Simulation summary

GeSn4C (Cm), at 1.5 GPa
functional: HSE06 hybrid DFT
calculated E_gap: 0.00 eV

monoclinic Tl₅Br₄I(110) surface (C2/m), slab thickness = 8.9 Å
functional: HSEsol
calculated E_gap: 3.44 eV

Fr2AuAsCl6 (Fm-3m)
functional: HSE06 hybrid DFT
calculated E_gap: 0.80 eV

Ca2N (Fd-3m)
functional: HSE06 hybrid DFT
calculated E_gap: 0.00 eV

monoclinic AlBa₂NaP₃ (C2/m)
functional: HSE06 hybrid DFT
calculated E_gap: 0.85 eV

orthorhombic BeRbPO₄ (Pna2₁)
functional: HSE06 hybrid DFT
calculated E_gap: 7.08 eV

tetragonal BeCdS₂ (I-42d)
functional: HSEsol
calculated E_gap: 3.54 eV

tetragonal AlCuGeSe₄ (I-4)
functional: HSE06 hybrid DFT
calculated E_gap: 2.02 eV
experimental value: AlCuGeSe4 (tetragonal): band gap = 2.25 eV

orthorhombic V₂NbSi₆ (C222)
functional: HSE06 hybrid DFT
calculated E_gap: 0.00 eV

monoclinic Ta₂SnIn₂O₆ (C2/m)
functional: r2SCAN+rVV10
calculated E_gap: 0.00 eV

monoclinic Zn₂Ti₄O (C2/m)
functional: DFT (PBEsol)
calculated E_gap: 0.00 eV

tetragonal ZnAgSc₄(110) surface (P4/mmm), slab thickness = 9.2 Å
functional: DFT (PBEsol)
calculated E_gap: 0.00 eV

orthorhombic CuBiAgO₄ (Imma)
functional: HSE06 hybrid DFT
calculated E_gap: 0.34 eV

orthorhombic Zn₆Au₅Pt (Immm)
functional: r2SCAN meta-GGA
calculated E_gap: 0.00 eV

Pt2CuIn (I4/mmm)
functional: DFT-LDA
calculated E_gap: 0.00 eV

Ge3SCl4 (Cc)
functional: HSE06 hybrid DFT
calculated E_gap: 3.58 eV